formula & space group & functional & remark & result \\
\hline
Na$_2$LiIrO$_4$ & P2/m & DFT (r2SCAN) & - & energy above the convex hull 0.0 meV/atom; cohesive energy 4.31 eV per atom; volumetric mass density 6.06 g/cm^3; ΔE$_f$ with SOC -1.536 eV per atom \\
Pd(BF$_4$)F & C2/c & r2SCAN+rVV10 & - & energy above the convex hull 38 meV/atom; cohesive energy 4.47 eV per atom; volumetric mass density 4.06 g/cm^3 \\
C8H20Cu3N2O14P4 & P-1 & r2SCAN+rVV10 & - & energy above the convex hull 164 meV/atom; cohesive energy 4.48 eV per atom; volumetric mass density 2.41 g/cm^3 \\
Na3La5Cl18 & P-6 & r2SCAN+rVV10 & - & energy above the convex hull 9 meV/atom; cohesive energy 4.55 eV per atom; volumetric mass density 3.63 g/cm^3 \\
C22H28Br2N4O2PdS2 & P-1 & r2SCAN+rVV10 & - & energy above the convex hull 165 meV/atom; cohesive energy 4.67 eV per atom; volumetric mass density 1.91 g/cm^3 \\
Rb$_2$NaEuCl$_6$ & Fm$\bar{3}$m & r2SCAN+rVV10 & - & energy above the convex hull 40 meV/atom; cohesive energy 3.62 eV per atom; volumetric mass density 3.09 g/cm^3 \\
K$_3$TlY$_2$O$_6$ & C2/m & DFT (r2SCAN) & - & energy above the convex hull 20 meV/atom; cohesive energy 4.88 eV per atom; volumetric mass density 5.17 g/cm^3; ΔE$_f$ with SOC -2.376 eV per atom \\
KCe(CO$_3$)(PO$_4$) & P2$_1$ & DFT (r2SCAN) & - & energy above the convex hull 24 meV/atom; cohesive energy 5.76 eV per atom; volumetric mass density 3.51 g/cm^3 \\
Fr2MoOF5 & I4mm & r2SCAN+U & - & energy above the convex hull 0.0 meV/atom; volumetric mass density 5.34 g/cm^3; ΔE$_f$ with SOC -2.844 eV per atom \\
AcCo$_2$O$_6$ & C2/m & r2SCAN+U & - & energy above the convex hull 102 meV/atom; volumetric mass density 6.58 g/cm^3; ΔE$_f$ with SOC -1.653 eV per atom \\
Tl$_2$PuBr$_2$Cl$_4$ & C2/m & r2SCAN+U & - & energy above the convex hull 39 meV/atom; volumetric mass density 5.41 g/cm^3 \\
Pm$_2$UO$_6$ & Immm & DFT (r2SCAN) & 4f levels left out & energy above the convex hull 0.0 meV/atom; volumetric mass density 8.62 g/cm^3 \\
C10H10Cl2Cr2N2O6 & P21/c & r2SCAN+rVV10 & - & energy above the convex hull 341 meV/atom; cohesive energy 4.84 eV per atom; volumetric mass density 1.99 g/cm^3 \\
La2CoFeO6 & R-3 & r2SCAN+U & - & energy above the convex hull 0.0 meV/atom; volumetric mass density 7.01 g/cm^3 \\
Rb$_2$MgPu$_3$O$_{12}$ & P$\bar{1}$ & r2SCAN+U & - & energy above the convex hull 69 meV/atom; volumetric mass density 6.04 g/cm^3 \\
Gd$_2$NCl$_3$ & Pbcn & DFT (r2SCAN) & - & energy above the convex hull 0.0 meV/atom; cohesive energy 5.21 eV per atom; volumetric mass density 5.34 g/cm^3 \\
Rb2NaBiAt6 & Fm-3m & r2SCAN+rVV10 & - & energy above the convex hull 77 meV/atom; volumetric mass density 5.67 g/cm^3; ΔE$_f$ with SOC -0.809 eV per atom \\
NaLi2NpO4 & I-4m2 & r2SCAN+U & - & energy above the convex hull 41 meV/atom; volumetric mass density 6.13 g/cm^3 \\
KAcPo$_2$ & R$\bar{3}$m & r2SCAN+rVV10 & - & energy above the convex hull 0.0 meV/atom; cohesive energy 3.91 eV per atom; volumetric mass density 6.58 g/cm^3; ΔE$_f$ with SOC -1.405 eV per atom \\
Sr18Co12O35 & P1 & r2SCAN+U & - & energy above the convex hull 18 meV/atom; volumetric mass density 5.23 g/cm^3 \\
GdWO4I & C2/m & DFT (r2SCAN) & - & energy above the convex hull 25 meV/atom; cohesive energy 6.10 eV per atom; volumetric mass density 6.52 g/cm^3; ΔE$_f$ with SOC -2.568 eV per atom \\
Tl$_2$CaPbBr$_6$ & P2$_1$/c & r2SCAN+rVV10 & - & energy above the convex hull 26 meV/atom; cohesive energy 3.27 eV per atom; volumetric mass density 5.62 g/cm^3; ΔE$_f$ with SOC -1.318 eV per atom \\
Na9AcSi4S12 & C2 & DFT (r2SCAN) & - & energy above the convex hull 0.0 meV/atom; cohesive energy 3.94 eV per atom; volumetric mass density 2.67 g/cm^3; ΔE$_f$ with SOC -1.352 eV per atom \\
AgBO$_2$ & C2/m & DFT (r2SCAN) & - & energy above the convex hull 76 meV/atom; cohesive energy 5.29 eV per atom; volumetric mass density 5.10 g/cm^3 \\
C$_{12}$H$_{12}$CoN$_4$O$_4$ & C2/c & r2SCAN+rVV10 & - & energy above the convex hull 161 meV/atom; cohesive energy 5.06 eV per atom; volumetric mass density 1.76 g/cm^3 \\
KNa(SH)$_2$ & C2/m & r2SCAN+rVV10 & - & energy above the convex hull 10 meV/atom; cohesive energy 3.01 eV per atom; volumetric mass density 1.86 g/cm^3 \\
Ca2SiS4 & Pnma & DFT (r2SCAN) & - & energy above the convex hull 0.0 meV/atom; cohesive energy 4.72 eV per atom; volumetric mass density 2.27 g/cm^3 \\
La$_2$CdIrO$_6$ & P2$_1$/c & DFT (r2SCAN) & - & energy above the convex hull 26 meV/atom; cohesive energy 5.70 eV per atom; volumetric mass density 8.26 g/cm^3; ΔE$_f$ with SOC -2.405 eV per atom \\
Sr$_2$ZnPoO$_6$ & C2/m & DFT (r2SCAN) & - & energy above the convex hull 0.0 meV/atom; cohesive energy 4.42 eV per atom; volumetric mass density 6.76 g/cm^3; ΔE$_f$ with SOC -1.923 eV per atom \\
HgOsCl$_6$ & C2/c & r2SCAN+rVV10 & - & energy above the convex hull 21 meV/atom; cohesive energy 2.87 eV per atom; volumetric mass density 4.81 g/cm^3; ΔE$_f$ with SOC -0.715 eV per atom \\
PbPa$_2$NpO$_8$ & I$\bar{4}$m2 & DFT (r2SCAN) & - & energy above the convex hull 29 meV/atom; cohesive energy 6.93 eV per atom; volumetric mass density 10.47 g/cm^3; ΔE$_f$ with SOC -3.363 eV per atom \\
FrMnP & P4/nmm & r2SCAN+rVV10 & - & energy above the convex hull 0.0 meV/atom; volumetric mass density 6.11 g/cm^3; ΔE$_f$ with SOC -0.651 eV per atom \\